{"compound": "CaY3", "space_group": "Pm-3m", "method": "DFT-r2SCAN", "energy of formation [eV per atom]": 0.14}
{"compound": "PbTl2Te2", "space_group": "R-3m", "method": "r²SCAN+rVV10", "volume [Å³ per atom]": 34.5}
{"compound": "Hf2CH", "space_group": "P3m1", "method": "DFT-r2SCAN", "calculated band gap [eV]": 0.00}
{"compound": "CdZn3S4", "space_group": "P-43m", "method": "PET-OMAD-S (machine-learned potential)", "transverse speed of sound in a polycrystal [km/s]": 2.542, "elastic Debye temperature [K]": 309.7}